Calculated properties

Calculations on triclinic PaBr₃ (No. 2) with r2SCAN+rVV10 yield a cell volume (Z = 2) of 272.5 Å³. Calculations on elpasolite Na₂LiAlH₆ with r2SCAN+rVV10 yield a conventional cell volume of 383.6 Å³ and a number of atoms in the cell of 40. Calculations on Mn(SeO3)2 (P21/c) with DFT-r2SCAN yield a volume of the unit cell (Z = 2) of 251.3 Å³. Calculations on rhombohedral Al₃B₂NP₄ (No. 160) with PET-MAD-S 1.6 (machine-learned potential) yield a unit cell volume (hexagonal axes, Z = 3) of 436.3 Å³ and a volume per atom of 14.54 Å³. Calculations on Be2Si (Fm-3m) with DFT-r2SCAN yield a unit cell volume (12 atoms) of 147.6 Å³. With DFT-r2SCAN, we obtain for tetragonal Y₂Ir₄Ge₃Si (No. 115) a volume of the conventional unit cell of 174.6 Å³ and a number of formula units Z of 1. Calculations on orthorhombic Ca₅Mn₂O₈ (No. 71) with DFT-r2SCAN yield a volume of the unit cell of 398.4 Å³ and a number of formula units Z of 2. With DFT-PBEsol, we obtain for zinc-blende SnGe a volume of the conventional unit cell (8 atoms) of 228.5 Å³. With r2SCAN+D3(BJ), we obtain for HfNbSe2Te2 (P-3m1) a volume of the conventional unit cell (6 atoms) of 155.1 Å³. Calculations on Co2Cu3 (Immm) with DFT-PBEsol yield a unit-cell volume of 109.7 Å³, a number of formula units Z of 2 and a volume per atom of 10.97 Å³. Calculations on trigonal PtNiCu₂Al₆ (No. 156) with DFT-PBEsol yield a unit cell volume of 147.3 Å³, a number of formula units Z of 1 and a volume per atom of 14.73 Å³. With DFT-r2SCAN, we obtain for LaY3Ag2 (P4/mmm) a unit cell volume (Z = 1) of 166.8 Å³ and a volume per atom of 27.80 Å³.